r²SCAN gives a fluorine atom occupying an oxygen lattice site adjacent to antisite nitrogen on the oxygen sublattice in disilicon dinitride oxide [#36] (remark: F_O–N_O(-2) has rearranged away from the named sites) a metastable transition level above valence band (-1/-2) of 2.96 eV.
r²SCAN gives a vacant oxygen site adjacent to a vacant titanium site in rutile (titanium dioxide) (remark: sensitive to the host's soft mode; the host may rearrange around v_O–v_Ti(0)) a metastable transition level above valence band (0/-1) of 0.36 eV.
r²SCAN gives a carbon atom occupying an oxygen lattice site adjacent to a fluorine atom occupying an oxygen lattice site in bixbyite indium oxide [#206] (remark: the host may rearrange around C_O–F_O(+5); C_O–F_O(+5) may not be converged) a metastable transition level above valence band (+6/+5) of 0.05 eV and a metastable transition level above valence band (+5/+4) of 1.28 eV.
HSE predicts that an arsenic atom occupying a tellurium lattice site adjacent to a vacant cadmium site in cubic cadmium telluride (remark: As_Te–v_Cd(+2) can rearrange into a lower defect; As_Te–v_Cd can rearrange into a lower defect) has a metastable transition level above valence band (+2/+1) of 0.63 eV and a metastable transition level below conduction band (+2/+1) of 0.88 eV.
HSE predicts that an aluminum atom occupying a silicon lattice site adjacent to a carbon interstitial in 4H-silicon carbide [#186] has a metastable transition level above valence band (+3/+2) of 0.37 eV and a metastable transition level below conduction band (+3/+2) of 2.77 eV.
HSE predicts that O vacancy in ZrSiO4 [I41/amd] has a metastable transition level above valence band (+2/+1) of 3.71 eV, a metastable transition level below conduction band (+2/+1) of 2.74 eV, a metastable transition level above valence band (+1/0) of 3.03 eV and a metastable transition level below conduction band (+1/0) of 3.42 eV.
HSE predicts that a fluorine atom occupying an oxygen lattice site adjacent to the hydrogen interstitial in alpha-alumina [#167] has a metastable transition level above valence band (+2/+1) of 5.91 eV, a metastable transition level below conduction band (+2/+1) of 2.19 eV, a metastable transition level above valence band (+1/0) of 3.95 eV, a metastable transition level below conduction band (+1/0) of 4.16 eV, a metastable transition level above valence band (-1/-2) of 7.17 eV and a metastable transition level below conduction band (-1/-2) of 0.93 eV.
HSE predicts that a silicon atom occupying a hafnium lattice site adjacent to a silicon atom occupying a hafnium lattice site in HZO [#7] (modeled as an ordered alloy) (remark: some electrons of Si_Hf–Si_Hf(-2) may be the host's own) has a metastable transition level above valence band (-1/-2) of 4.38 eV and a metastable transition level below conduction band (-1/-2) of 1.21 eV.
HSE gives the hydrogen interstitial adjacent to the hydrogen interstitial in ferroelectric orthorhombic hafnium oxide a metastable transition level above valence band (-1/-2) of 2.28 eV and a metastable transition level below conduction band (-1/-2) of 3.81 eV.
HSE gives a tantalum atom occupying a zirconium lattice site adjacent to a vacant oxygen site in monoclinic zirconia [#14] a metastable transition level above valence band (-1/-2) of 5.17 eV and a metastable transition level above valence band (-2/-3) of 5.17 eV.
r²SCAN predicts that Na on Zn's site next to a vacancy of Zn in zinc-blende ZnS [F-43m] (remark: Na_Zn–v_Zn can rearrange into a lower defect) has a metastable transition level above valence band (-1/-2) of 1.19 eV and a metastable transition level above valence band (-2/-3) of 1.39 eV.
r²SCAN gives an aluminum atom occupying a gallium lattice site adjacent to a nitrogen atom occupying an oxygen lattice site in monoclinic gallium oxide a metastable transition level above valence band (+2/+1) of -0.49 eV.